At the mBEEF level, In6N4PAs in P3m1 (+2% biaxial strain in the (0001) plane) shows an average in-plane stress (tensile positive) of 3.127 GPa.

At the r²SCAN level, Pr3BiO7 in No. 63 (remark: 4f levels left out) shows a computed energy band gap of 1.68 eV.